Computed values

Formula	Symmetry	Method	Result
hexagonal hafnium titanium arsenide HfTiAs₂	#186	r²SCAN	N(E_F) with SOC 0.39 per eV per atom
monoclinic La₃Ir₂Zn₄ intermetallic	#12	r²SCAN	N(E_F) with SOC 0.64 per eV per atom; E_coh (SOC) 3.92 eV per atom